When marcasite-type FeSe2 (Pnnm) (temp. 600 K) is calculated with DFT-r2SCAN, the median heat-carrier MFP is 22 nm, the median heat-carrier speed is 2.9 km s⁻¹ and the median lifetime of the phonons responsible for heat conduction is 7.6 ps.

When BiCoSbO6 (P42nm) (at 300 K) is calculated with r2SCAN+U, the median heat-carrier MFP is 73 nm, the median heat-carrier speed is 3.1 km s⁻¹ and the median lifetime of the phonons responsible for heat conduction is 20 ps.

When FeSrTeO6 (C2) (temp. 600 K) is calculated with r2SCAN+U, the median heat-carrier MFP is 11 nm, the median heat-carrier speed is 2.9 km s⁻¹ and the median lifetime of the phonons responsible for heat conduction is 3.9 ps.

When InFeF6 (P-31c) (temp. 600 K) is calculated with r2SCAN+U, the median heat-carrier MFP is 9.9 nm, the median heat-carrier speed is 2.6 km s⁻¹ and the median lifetime of the phonons responsible for heat conduction is 3.6 ps.